Calculated properties

Compound	Space group	System	Theory	Remark	Energy of defect formation with the Fermi level at the gap centre [eV]
Ag2HgGeS4	I-42m	Sb on Ge's site, in the growth that favours it most	r²SCAN with HSE06 band edges	-	0.40
Cu2HfTe2S	C2/m, no. 12	antisite copper on the hafnium sublattice, growth conditions most conducive to defect formation	r²SCAN with HSE06 band edges	further charges may be stable	1.42
orthorhombic CaGe2O5	-	lithium dopant on a calcium site, growth conditions most conducive to defect formation	r²SCAN with HSE06 band edges	further charges may be stable	1.22
CuBS2	I-42d, no. 122	interstitial hydrogen atom, growth conditions most conducive to defect formation	r²SCAN with HSE06 band edges	-	2.13
LiAsF6	R-3, no. 148	vacancy on the lithium sublattice, growth conditions most conducive to defect formation	r²SCAN with HSE06 band edges	further charges may be stable	-0.33
Cs3Bi2Br9	P-3m1	interstitial H, in the growth that favours it most	r²SCAN+rVV10 with HSE06 band edges	further charges may be stable	1.78
La3SbS6	Cmc21	Mg on La's site, site 8b at 0.19 0.4 0.08, in the growth that favours it most	r²SCAN+rVV10 with HSE06 band edges	further charges may be stable	0.66
PtSiSb	Pbca, no. 61	vacancy on the antimony sublattice, growth conditions most conducive to defect formation	r²SCAN with HSE06 band edges	-	2.78
rock-salt PbTe	Fm-3m	Bi on Pb's site, in the growth that favours it most	r²SCAN+rVV10 with HSE06 band edges	-	0.14
In3PO4	P6_3, no. 173	vacancy on the indium sublattice, growth conditions most conducive to defect formation	r²SCAN with HSE06 band edges	-	0.11
Na2PtSe2	Cmc21	Fe on Pt's site, in the growth that favours it most	r²SCAN with HSE06 band edges	-	0.82
Al2(CN2)3	R-3c, no. 167	silicon dopant on an aluminum site, chemical potentials set by the host's decomposition products	r²SCAN with HSE06 band edges	-	1.75